DFT results

[DFT-r2SCAN] delafossite CuRhO₂ (R3̄m), temperature: 300: relative weight of four-phonon processes in the scattering of heat-conducting phonons at 300 K (r2SCAN Boltzmann transport) = 22 %, phonon mean-free-path at a normalised accumulated thermal conductivity of 0.5 at 300 K (Peierls–Boltzmann equation, r²SCAN) = 89.1 nm
[DFT-r2SCAN] Al₂UO₆ (C2/m), temperature: 300: relative weight of four-phonon processes in the scattering of heat-conducting phonons at 300 K (r2SCAN Boltzmann transport) = 3 %, phonon mean-free-path at a normalised accumulated thermal conductivity of 0.5 at 300 K (Peierls–Boltzmann equation, r²SCAN) = 52.5 nm
[DFT-r2SCAN] RbInMo2O8 (R-3), temperature: 300: relative weight of four-phonon processes in the scattering of heat-conducting phonons at 300 K (r2SCAN Boltzmann transport) = 29 %, phonon mean-free-path at a normalised accumulated thermal conductivity of 0.5 at 300 K (Peierls–Boltzmann equation, r²SCAN) = 3.3 nm
[DFT-r2SCAN] Ge₂ON₂ (Pbcn), temperature: 300: relative weight of four-phonon processes in the scattering of heat-conducting phonons at 300 K (r2SCAN Boltzmann transport) = 17 %, phonon mean-free-path at a normalised accumulated thermal conductivity of 0.5 at 300 K (Peierls–Boltzmann equation, r²SCAN) = 239.4 nm
[DFT-r2SCAN] CsTa(BO₃)₂ (R3̄m), temperature: 300: relative weight of four-phonon processes in the scattering of heat-conducting phonons at 300 K (r2SCAN Boltzmann transport) = 40 %, phonon mean-free-path at a normalised accumulated thermal conductivity of 0.5 at 300 K (Peierls–Boltzmann equation, r²SCAN) = 2.3 nm
[DFT-r2SCAN] Ba₂TiSnO₆ (Fm3̄m), temperature: 300: relative weight of four-phonon processes in the scattering of heat-conducting phonons at 300 K (r2SCAN Boltzmann transport) = 5 %, phonon mean-free-path at a normalised accumulated thermal conductivity of 0.5 at 300 K (Peierls–Boltzmann equation, r²SCAN) = 42.1 nm
[DFT-r2SCAN] Th₂N₂Te (I4/mmm), temperature: 300: relative weight of four-phonon processes in the scattering of heat-conducting phonons at 300 K (r2SCAN Boltzmann transport) = 14 %, phonon mean-free-path at a normalised accumulated thermal conductivity of 0.5 at 300 K (Peierls–Boltzmann equation, r²SCAN) = 20.4 nm
[DFT-r2SCAN] LiTcN2 (P63/mmc), temperature: 300: relative weight of four-phonon processes in the scattering of heat-conducting phonons at 300 K (r2SCAN Boltzmann transport) = 9 %, phonon mean-free-path at a normalised accumulated thermal conductivity of 0.5 at 300 K (Peierls–Boltzmann equation, r²SCAN) = 65.1 nm
[DFT-r2SCAN] Na₃ScCl₆ (R3̄), temperature: 300: relative weight of four-phonon processes in the scattering of heat-conducting phonons at 300 K (r2SCAN Boltzmann transport) = 14 %, phonon mean-free-path at a normalised accumulated thermal conductivity of 0.5 at 300 K (Peierls–Boltzmann equation, r²SCAN) = 17.6 nm
[DFT-r2SCAN] AgIn₂S₃Cl (Imm2), temperature: 300: relative weight of four-phonon processes in the scattering of heat-conducting phonons at 300 K (r2SCAN Boltzmann transport) = 24 %, phonon mean-free-path at a normalised accumulated thermal conductivity of 0.5 at 300 K (Peierls–Boltzmann equation, r²SCAN) = 14.4 nm
[DFT-r2SCAN] Rb₃CuTiS₄ (C2), temperature: 300: relative weight of four-phonon processes in the scattering of heat-conducting phonons at 300 K (r2SCAN Boltzmann transport) = 25 %, phonon mean-free-path at a normalised accumulated thermal conductivity of 0.5 at 300 K (Peierls–Boltzmann equation, r²SCAN) = 4.5 nm
[DFT-r2SCAN] Lu₂O₂S (P3̄m1), temperature: 300: relative weight of four-phonon processes in the scattering of heat-conducting phonons at 300 K (r2SCAN Boltzmann transport) = 5 %, phonon mean-free-path at a normalised accumulated thermal conductivity of 0.5 at 300 K (Peierls–Boltzmann equation, r²SCAN) = 54.0 nm
[DFT-r2SCAN] LiBiMgO4 (Imma), temperature: 300: relative weight of four-phonon processes in the scattering of heat-conducting phonons at 300 K (r2SCAN Boltzmann transport) = 4 %, phonon mean-free-path at a normalised accumulated thermal conductivity of 0.5 at 300 K (Peierls–Boltzmann equation, r²SCAN) = 26.6 nm
[r²SCAN+rVV10] Fr₄CdP₂ (R3̄m), temperature: 300: relative weight of four-phonon processes in the scattering of heat-conducting phonons at 300 K (r2SCAN Boltzmann transport) = 15 %, phonon mean-free-path at a normalised accumulated thermal conductivity of 0.5 at 300 K (Peierls–Boltzmann equation, r²SCAN) = 13.2 nm
[DFT-r2SCAN] Cs₂CuP (Cmcm), temperature: 300: relative weight of four-phonon processes in the scattering of heat-conducting phonons at 300 K (r2SCAN Boltzmann transport) = 16 %, phonon mean-free-path at a normalised accumulated thermal conductivity of 0.5 at 300 K (Peierls–Boltzmann equation, r²SCAN) = 5.3 nm
[DFT-r2SCAN] Li2GeS3 (Imm2), temperature: 300: relative weight of four-phonon processes in the scattering of heat-conducting phonons at 300 K (r2SCAN Boltzmann transport) = 14 %, phonon mean-free-path at a normalised accumulated thermal conductivity of 0.5 at 300 K (Peierls–Boltzmann equation, r²SCAN) = 59.4 nm
[DFT-r2SCAN] half-Heusler TaFeSb (F-43m), temperature: 300: relative weight of four-phonon processes in the scattering of heat-conducting phonons at 300 K (r2SCAN Boltzmann transport) = 3 %, phonon mean-free-path at a normalised accumulated thermal conductivity of 0.5 at 300 K (Peierls–Boltzmann equation, r²SCAN) = 64.8 nm
[DFT-r2SCAN] Na₅YW₄O₁₆ (I4₁/a), temperature: 300: relative weight of four-phonon processes in the scattering of heat-conducting phonons at 300 K (r2SCAN Boltzmann transport) = 10 %, phonon mean-free-path at a normalised accumulated thermal conductivity of 0.5 at 300 K (Peierls–Boltzmann equation, r²SCAN) = 10.0 nm